First-principles data

| crystal | space group | system | method | remark | result |
|---|---|---|---|---|---|
| Ga2Zn4Sc3 | C2/m, monoclinic | - | r2SCAN | - | n(Ga 4p) per atom summed over filled states 3.2; occupied Ga 4p band centre relative to EF -2.63 eV |
| Sr2PdSn2O8 | C2/m | - | r2SCAN | - | minimum Pd–O interatomic distance 2.01 Å; minimum Sn–O interatomic distance 2.04 Å; minimum Sr–O interatomic distance 2.44 Å |
| UCd2Tl2O6 | C2/m, monoclinic | - | r2SCAN | - | hole effective mass along c 0.67 m₀; hole effective mass along the b axis 0.71 m₀; effective hole mass mh along the reciprocal axis a* 0.99 m₀ |
| Co2ZnO4 | Fd-3m, cubic | calculated at 600 K | r²SCAN+U | - | percentage ratio of third-order to harmonic forces under classical thermal sampling 18; 100 × τ_4ph⁻¹/τ_total⁻¹ for heat-carrying modes 9; percentage of κ_lat carried by phonon coherences 2 |
| Cr5RbTe8 | C2/m, monoclinic | - | r²SCAN+rVV10 | - | elastic modulus c46 5.5 GPa |
| C5H15Cl2NPW | P-1, triclinic | - | r²SCAN+rVV10 | - | elastic modulus c45 0.2 GPa; elastic modulus c46 -2.4 GPa; elastic modulus c56 0.2 GPa |
| BiICl2 | C2/m, monoclinic | - | r²SCAN+rVV10 shifted to the HSE06 gap | - | refractive index for 589 nm light polarised at an angle of 37° to the a-axis 2.17; refractive index at 589 nm at 48° to the c axis 2.49; index of refraction for b-polarized light (589 nm) 2.52 |
| BaLaZrN3 | P21/m | at 300 K | r2SCAN | - | single-grain lattice thermal conductivity κl (a axis, 100 nm grain) 3.0 W m-1 K-1; κL ∥ b (within one 100 nm grain) 3.5 W m-1 K-1; κL along c in a single 100 nm grain 2.5 W m-1 K-1 |
| Ni2PdPtSiGe3 | Pm, monoclinic | uniaxial strain ε = -1.6% along [001] | r2SCAN | - | distance from germanium to the furthest atom in its first coordination sphere 2.781 Å; average lateral strain 0.539 % |
| Tm3PmS6 | P21/m, monoclinic | - | r²SCAN shifted to the HSE06 gap | 4f levels left out | computed onset energy in excess of the band gap Eg 0.66 eV; photon energy hν at the 10 per micron onset of direct absorption 3.84 eV; direct contribution to the absorption coefficient at 589 nm 0.045 per μm; maximum theoretical PV efficiency for a 0.5-micrometer-thick absorber (direct absorption only) 10.1 % |
| BiSbTe3 | P2/m | Ti on Bi's site | HSE06 | - | E(+1/0) - E_VBM 0.06 eV; E_CBM - E(+1/0) 0.58 eV |
| In2CaP2 | P63/mmc, hexagonal | phosphorus-site germanium (GeP) | HSE06 | - | E(0/-1) - E_VBM 0.01 eV; E_CBM - E(0/-1) 1.11 eV |
| IrTaCa | P4/nmm, tetragonal | - | r2SCAN | - | Ca 3d PDOS at EF (states/eV/Ca atom) 0.36; Ta 5d PDOS at EF (states/eV/Ta atom) 0.68; Ir 5d PDOS at EF (states/eV/Ir atom) 0.22 |
| Zr2PdPt5 | Pbam | - | r2SCAN | - | Zr 4d PDOS at EF (states/eV/Zr atom) 0.26; Pd 4d PDOS at EF (states/eV/Pd atom) 0.041; Pt 5d PDOS at EF (states/eV/Pt atom) 0.036 |
| Ti2MoCu | P4/mmm | - | EAM (force field) | doubtful: it relaxed to a cell whose proportions differ from the given one's by over 8% | V/N 15.8 Å3/atom |
| Ir2Ni15Y2 | R-3m, rhombohedral | - | r²SCAN + spin-orbit coupling | - | MAE density -3.75 MJ/m³; magnetic anisotropy energy (MAE) -0.33 meV per magnetic atom; spin magnetization μ₀M 0.46 T |